Simulation summary

crystal  symmetry  functional  result
Ta₂MnFe  P4/mmm  r²SCAN  volume of the unit cell 56.82 Å³; number of formula units Z 1; volume per atom 14.21 Å³
HfTaTi₂N₄  Cmmm  PET-OMAD-S (machine-learned potential)  volume of the unit cell 163.0 Å³; number of formula units Z 2
MgS  P6₃mc  SevenNet-0+D3(BJ) (machine-learned potential)  volume of the unit cell (Z = 4) 177.8 Å³
Y₂CS  R3m  PET-OMat-S+D3(BJ) (machine-learned potential)  volume of the unit cell (hexagonal axes) 223.4 Å³; number of formula units Z 3
In₂Ga₂As₃Sb  P3m1  r²SCAN  volume of the unit cell 217.8 Å³; number of formula units Z 1
bct In  -  GAM  volume of the unit cell 54.72 Å³; number of atoms in the cell 2
Y₂CoZn  P4/mmm  GGA-PBEsol  volume of the unit cell 79.65 Å³; number of formula units Z 1
PtNiGeSi  Pmc2₁  MACE-MPA-0 (machine-learned potential)  volume of the unit cell (8 atoms) 115.9 Å³
double perovskite Ba₂YSbO₆  -  HSE  volume of the unit cell (Z = 4) 595.6 Å³
MgZn₇O₈  P3m1  MACE-MPA-0 (machine-learned potential)  volume of the unit cell 198.0 Å³; number of formula units Z 1
hexagonal close-packed Sn  -  GGA-PBEsol  volume of the unit cell (2 atoms) 52.19 Å³; volume per atom 26.09 Å³
VOBr  Pmmn  GGA-PBE  volume of the unit cell (Z = 2) 123.1 Å³
GeSn₂S₅Se  P3m1  LDA  volume of the unit cell 191.7 Å³; number of atoms in the cell 9
Na₅Cl₄Br  C2/m  LDA  volume of the unit cell 430.2 Å³; number of formula units Z 2
SrCa5Sn10  Amm2  HISS  volume of the unit cell 933.1 Å³; number of formula units Z 2
RbScHgBr₆  P312  r²SCAN+D3(BJ)  volume of the unit cell (Z = 1) 319.1 Å³
Sc₃Mn₂IrSn₂Ge  Pm  GGA-PBEsol  volume of the unit cell (Z = 1) 161.3 Å³
TiNb3S8  P2/m  vdW-DF-cx  volume of the unit cell 222.5 Å³; number of formula units Z 1
ScAs₃Te₆  R3m  vdW-DF-cx  volume of the unit cell (hexagonal axes, 30 atoms) 829.8 Å³
AgMgAuSn  F4̄3m  SCAN  volume of the unit cell 299.6 Å³; number of formula units Z 4
HfZr₃Co₄Zn₂  C2  PET-OMat-S (machine-learned potential)  volume of the unit cell (20 atoms) 315.9 Å³
Zr₄IrCu  Cmmm  r²SCAN  volume of the unit cell 231.8 Å³; number of formula units Z 2; volume per atom 19.32 Å³
RaLa2SnOS  P4/nmm  r²SCAN+rVV10  volume of the unit cell 354.5 Å³; number of formula units Z 2
Cu₂PbGeCl₆  R3̄  GGA-PBEsol  volume of the unit cell (hexagonal axes, Z = 3) 747.2 Å³